DFT results

Within r2SCAN, CrNi4Ru (C2/m) is found to have an energy above the convex hull of 57 meV per atom, a cohesive energy Ec of 4.68 eV atom⁻¹, a DOS at the Fermi level of 1.11 per eV per atom, an unrenormalised electronic heat capacity coefficient of 15.72 mJ/(mol K²) and a volumetric mass density of 9.49 g/cm^3.
La2Sc2Sn2O (I4/mmm) was studied in r2SCAN, where its energy above the convex hull equals 0.0 meV per atom, its cohesive energy Ec equals 5.20 eV atom⁻¹, its DOS at the Fermi level equals 0.33 per eV per atom, its unrenormalised electronic heat capacity coefficient equals 5.39 mJ/(mol K²), its volumetric mass density equals 6.03 g/cm^3 and its formation energy E_f calculated with spin–orbit coupling (SOC) equals -1.588 eV atom⁻¹.